Simulation summary

Within r2SCAN+rVV10, amorphous Sb15Si21Te64 (remark: a learned potential made the glass; this method failed its lab check; its conductivities tend to be low) is found to have a Allen-Feldman thermal conductivity (100 K) of 0.111 W/(m K), a Allen-Feldman thermal conductivity (150 K) of 0.115 W/(m K), a Allen-Feldman thermal conductivity (200 K) of 0.117 W/(m K), a Allen-Feldman thermal conductivity (250 K) of 0.118 W/(m K), a Allen-Feldman thermal conductivity (400 K) of 0.120 W/(m K) and a Allen-Feldman thermal conductivity (500 K) of 0.120 W/(m K).
amorphous H50Si50 at 2.073 g/cm³ was studied in r2SCAN+rVV10 (remark: a learned potential made the glass; this method failed its lab check; its conductivities tend to be low), where its Allen-Feldman thermal conductivity (600 K) equals 0.670 W/(m K).
amorphous As31S25Sb26Se18 was studied in r2SCAN+rVV10 (remark: a learned potential made the glass; this method failed its lab check; its conductivities tend to be low), where its Allen-Feldman thermal conductivity (100 K) equals 0.141 W/(m K), its Allen-Feldman thermal conductivity (150 K) equals 0.150 W/(m K), its Allen-Feldman thermal conductivity (200 K) equals 0.154 W/(m K), its Allen-Feldman thermal conductivity (250 K) equals 0.156 W/(m K), its Allen-Feldman thermal conductivity (400 K) equals 0.159 W/(m K) and its Allen-Feldman thermal conductivity (500 K) equals 0.159 W/(m K).
amorphous Si0.5Bi0.39Hf0.11O1.805 was studied in r2SCAN+rVV10 (remark: a learned potential made the glass; this method failed its lab check; its conductivities tend to be low), where its Allen-Feldman thermal conductivity (600 K) equals 0.600 W/(m K).